1. Sc2In2GaN5 (R-3m): DFT-PBEsol cell volume V (hexagonal axes) 340.4 Å³, number of formula units Z 3
2. TaSe4 (P4/mcc): PET-OMAD-S (machine-learned potential) cell volume V 220.1 Å³, number of atoms in the cell 10, volume per atom 22.01 Å³
3. Li5Bi (R32): PET-MAD-S 1.6 (machine-learned potential) cell volume V (hexagonal axes) 352.7 Å³, number of atoms in the cell 18
4. Th3NpO8 (I-43m): DFT-r2SCAN cell volume V (Z = 8) 1376 Å³, volume per atom 14.33 Å³